Y2NiIr (space group Amm2) | r2SCAN | G-modulus: 34 GPa | Young's modulus (Y): 91 GPa
Mn3GaC (space group Pm-3m) | r2SCAN | G-modulus: 69 GPa | Young's modulus (Y): 173 GPa
CaF6Rb2V (space group Fm-3m) | r2SCAN+U | G-modulus: 34 GPa | Young's modulus (Y): 87 GPa
LiMgPt2 (space group P4/mmm), non-spin-polarized | r2SCAN | G-modulus: 56 GPa | Young's modulus (Y): 147 GPa
Al3CoFe4O12 (space group R3) | r2SCAN+U | G-modulus: 118.2 GPa | Young's modulus (Y): 302 GPa
Co4Ge2Hf (space group P42/mnm) | PBE | G-modulus: 70 GPa | Young's modulus (Y): 186 GPa
pyrite-type NiS2 (space group Pa-3) | PBE | G-modulus: 39 GPa | Young's modulus (Y): 104 GPa
Cs2MgO8Sn3 (space group R-3m) | r2SCAN | G-modulus: 31 GPa | Young's modulus (Y): 81 GPa